{"compound": "NpH3", "space_group": "P-3m1", "system": "La_Np center, 1 out of 12", "method": "optPBE-vdW", "remark": "doubtful: it includes the strain energy of another functional's geometry", "substitution energy [eV]": -1.2}
{"compound": "stibnite Sb2S3", "space_group": "Pnma", "system": "B substituting for Sb (3-fold site), 1 in 24", "method": "rev-vdW-DF2", "remark": "doubtful: it includes the strain energy of another functional's geometry", "substitution energy [eV]": 0.3}